Simulation summary

cubic NiPtCuGa (space group F-43m)
functional: DFT (r2SCAN)
bare plasma frequency ω_pl: 6.35 eV
rms band velocity at the Fermi level: 6.09 ×10⁵ m/s
product of electrical resistivity ρ and carrier mean free path λ: 8.38 ×10⁻¹⁶ Ω m²
current spin polarization: 16 %